r²SCAN, Reuss's bound at 300 K predicts that CdAsP (I2₁2₁2₁) has a Reuss bulk modulus at 300 K by r2SCAN of 44.3 GPa.

DFT (r2SCAN) gives Ag2Au7Ge2 (Immm) a states at the Fermi level of 0.28 per eV per atom.

vdW-DF3-opt2 gives chalcopyrite AgGaS₂ an isotropic shear modulus of 18.4 GPa, an isotropic Young's modulus of 50.4 GPa, an isotropic Poisson's ratio of 0.373, an elastic constant C11 of 86.4 GPa, an elastic constant C12 of 59.2 GPa and an elastic constant C13 of 57.4 GPa. As measured, it has a shear modulus of 19 GPa, a Young's modulus of 52 GPa, a Poisson's ratio of 0.37, a C11 of 87.9 GPa (tetragonal, single crystal, 298 K), a C12 of 58.4 GPa (chalcopyrite, Brillouin scattering) and a C13 of 59.2 GPa (chalcopyrite, Brillouin scattering).

rev-vdW-DF2 predicts that tin replacing palladium (Sn_Pd) (site 1 of 4) in keithconnite (Pd₂₀Te₇) (1 out of 20) has a density of states within about 0.4 eV of the Fermi level of 0.495 states/eV per atom.

r²SCAN+rVV10 gives C12H13BN8 (P21) a field gradient Vzz (B) of 0.31 ×10²¹ V/m², a field gradient's asymmetry (B) of 0.36, a quadrupole coupling size (B) of 0.306 MHz and a highest NQR line (B) of 0.156 MHz.

DFT (r2SCAN) predicts that Ir₂SnSi (Pmmn) has an electrons per atom (filled shells, Ir 5d) of 8.2, a band centre from the Fermi level (filled shells, Ir 5d) of -3.30 eV, an electrons per atom (filled shells, Sn 5s) of 1.4, a band centre from the Fermi level (filled shells, Sn 5s) of -7.97 eV, an electrons per atom (filled shells, Sn 5p) of 2.5 and a band centre from the Fermi level (filled shells, Sn 5p) of -3.98 eV.

DFT (r2SCAN) predicts that TmPdAs (Pnma) has a colour CIELAB (L*) of 74, a colour CIELAB (a*) of -1, a colour CIELAB (b*) of 3 and a colour CIELAB (C*) of 3.

r²SCAN+rVV10 predicts that Cs2Gd6N2Te7 (C2/m) has a percent change of axes for 1 percent of volume (a) of 0.47, a percent change of axes for 1 percent of volume (b) of 0.28 and a percent change of axes for 1 percent of volume (c) of 0.31.

DFT (r2SCAN) gives Na₂MnCrSe₄ (P2/m) a magnetisation of 0.48 T and a spin polarisation at Fermi level of 100 %.

DFT (r2SCAN) predicts that TbHg (Pm-3m) has a resistivity at 300 K of 44.0 μΩ cm.

r²SCAN+rVV10 gives CdPtCl₆ (P3̄1c) a mean on site force constant (Cd) of 97 N/m, a mean on site force constant (Pt) of 432 N/m and a mean on site force constant (Cl) of 105 N/m.

hybrid DFT (HSE06) gives Sc₄AuCu₂Cd (R3̄m) a volume of 19.2 Å³ per atom.